CaOsBr6 (calcium osmium bromide) (C2/m, no. 12), 189Os Mössbauer spectrum by r2SCAN+rVV10 => osmium isomer shift δ_IS (rel. to Ir-189 source) 0.98 mm/s
KLa2OsO6 (potassium lanthanum osmium oxide) (P21/c, no. 14), 189Os Mössbauer spectrum by r2SCAN => osmium isomer shift δ_IS (rel. to Ir-189 source) -0.07 mm/s
K3OsN3 (potassium osmium nitride) (Cmcm, no. 63), 189Os Mössbauer spectrum by r2SCAN => osmium isomer shift δ_IS (rel. to Ir-189 source) -4.10 mm/s
GdOsIrSi2 (gadolinium osmium iridium silicide) (I-4m2, no. 119), 189Os Mössbauer spectrum by r2SCAN => osmium isomer shift δ_IS (rel. to Ir-189 source) 0.24 mm/s
CaOs2O6 (calcium osmium oxide) (P-31m, no. 162), 189Os Mössbauer spectrum by r2SCAN => osmium isomer shift δ_IS (rel. to Ir-189 source) -0.07 mm/s
Li8OsO6 (lithium osmium oxide) (P-1, no. 2), 189Os Mössbauer spectrum by r2SCAN => osmium isomer shift δ_IS (rel. to Ir-189 source) 0.99 mm/s